Calculated properties

With r2SCAN, we obtain for ZrU₂Na₂S₆ [C2/m] a distance to the convex hull of 43 meV/atom, a cohesive energy of 5.09 eV atom⁻¹, a DOS at EF of 0.12 per eV per atom, an unrenormalised electronic heat capacity coefficient of 3.0 mJ/(mol K²), a crystal density of 4.94 g cm⁻³ and a formation energy with SOC of -1.766 eV atom⁻¹.
Calculations on Cm₂Rh₃Cu [R3̄m] with r2SCAN yield a distance to the convex hull of 5 meV/atom, a cohesive energy of 5.24 eV atom⁻¹, a DOS at EF of 0.80 per eV per atom, an unrenormalised electronic heat capacity coefficient of 2.26 ×10⁻⁴ k_B/K per atom, a crystal density of 13.67 g cm⁻³ and a total magnetic moment of 0.00 μB per formula unit.
Calculations on Y2MgCu3 [P-3m1] with r2SCAN yield a distance to the convex hull of 54 meV/atom, a cohesive energy of 3.78 eV atom⁻¹, a DOS at EF of 0.63 per eV per atom, an unrenormalised electronic heat capacity coefficient of 8.88 mJ/(mol K²) and a crystal density of 5.70 g cm⁻³.
Calculations on NiP2 [Pnnm] with r2SCAN yield a distance to the convex hull of 0.0 meV/atom, a cohesive energy of 4.24 eV atom⁻¹, a DOS at EF of 0.19 per eV per atom, an unrenormalised electronic heat capacity coefficient of 1.32 mJ/(mol K²) and a crystal density of 4.87 g cm⁻³. When NiP2 (phase not stated) is measured, the density is 4.7 g/cm³ (synthesised at 65 kbar).
Calculations on MgFe2Pt9 [P4/mmm] with r2SCAN yield a distance to the convex hull of 0.0 meV/atom, a cohesive energy of 5.59 eV atom⁻¹, a DOS at EF of 0.71 per eV per atom, an unrenormalised electronic heat capacity coefficient of 20.2 mJ/(mol K²), a crystal density of 17.67 g cm⁻³ and a formation energy with SOC of -0.390 eV atom⁻¹.
With r2SCAN, we obtain for Al₂InAg₂ [P4/mbm] a distance to the convex hull of 112 meV/atom, a cohesive energy of 3.00 eV atom⁻¹, a DOS at EF of 0.28 per eV per atom, an unrenormalised electronic heat capacity coefficient of 3.25 mJ/(mol K²) and a crystal density of 6.75 g cm⁻³.
With r2SCAN, we obtain for Al₃Au₇La₂ [P2/m] a distance to the convex hull of 58 meV/atom, a cohesive energy of 4.23 eV atom⁻¹, a DOS at EF of 0.44 per eV per atom, an unrenormalised electronic heat capacity coefficient of 12.6 mJ/(mol K²), a crystal density of 11.9 g cm⁻³ and a formation energy with SOC of -0.701 eV atom⁻¹.
Calculations on Tl3Bi2CrTe6 [C2/m] with r²SCAN+rVV10 yield a distance to the convex hull of 25 meV/atom, a cohesive energy of 2.93 eV atom⁻¹, a DOS at EF of 0.03 per eV per atom, an unrenormalised electronic heat capacity coefficient of 0.7 mJ/(mol K²), a crystal density of 7.85 g cm⁻³ and a formation energy with SOC of -0.283 eV atom⁻¹.
With r2SCAN, we obtain for InTi₃N [Cmmm] a distance to the convex hull of 37 meV/atom, a cohesive energy of 5.22 eV atom⁻¹, a DOS at EF of 0.66 per eV per atom, an unrenormalised electronic heat capacity coefficient of 7.80 mJ/(mol K²) and a crystal density of 5.93 g cm⁻³. Experimentally, InTi3N (cubic, Pm-3m) has a density of 6.15 g/cm³ (X-ray density).
Calculations on NpHTeI [R3m] with r²SCAN+rVV10 yield a distance to the convex hull of 134 meV/atom, a cohesive energy of 3.74 eV atom⁻¹, a DOS at EF of 0.43 per eV per atom, an unrenormalised electronic heat capacity coefficient of 4.08 mJ/(mol K²), a crystal density of 7.77 g cm⁻³ and a formation energy with SOC of -0.922 eV atom⁻¹.
With r2SCAN, we obtain for Ga₉Ni₂Mg₃ [Immm] a distance to the convex hull of 54 meV/atom, a cohesive energy of 3.05 eV atom⁻¹, a DOS at EF of 0.23 per eV per atom, an unrenormalised electronic heat capacity coefficient of 7.6 mJ/(mol K²) and a crystal density of 6.03 g cm⁻³.
Calculations on Nb2NiSe4 [C2/m] with r2SCAN yield a distance to the convex hull of 67 meV/atom, a cohesive energy of 4.77 eV atom⁻¹, a DOS at EF of 0.47 per eV per atom, an unrenormalised electronic heat capacity coefficient of 7.77 mJ/(mol K²) and a crystal density of 6.90 g cm⁻³.
With r2SCAN, we obtain for LaFeC2 [P41] a distance to the convex hull of 42 meV/atom, a cohesive energy of 6.16 eV atom⁻¹, a DOS at EF of 0.04 per eV per atom, an unrenormalised electronic heat capacity coefficient of 0.40 mJ/(mol K²) and a crystal density of 6.50 g cm⁻³.
Calculations on U₂LiRb₃S₆ [C2/m] with r²SCAN+rVV10 yield a distance to the convex hull of 10 meV/atom, a cohesive energy of 4.59 eV atom⁻¹, a DOS at EF of 0.18 per eV per atom, an unrenormalised electronic heat capacity coefficient of 4.9 mJ/(mol K²), a crystal density of 4.77 g cm⁻³ and a formation energy with SOC of -1.709 eV atom⁻¹.
With r2SCAN, we obtain for Zn₂AgBa₂ [Amm2] a distance to the convex hull of 66 meV/atom, a cohesive energy of 2.15 eV atom⁻¹, a DOS at EF of 0.61 per eV per atom, an unrenormalised electronic heat capacity coefficient of 7.25 mJ/(mol K²) and a crystal density of 5.49 g cm⁻³.
Calculations on HfAuN [R3̄m] with r2SCAN yield a distance to the convex hull of 57 meV/atom, a cohesive energy of 6.08 eV atom⁻¹, a DOS at EF of 0.011 per eV per atom, an unrenormalised electronic heat capacity coefficient of 0.09 mJ/(mol K²), a crystal density of 13.2 g cm⁻³ and a formation energy with SOC of -1.207 eV atom⁻¹.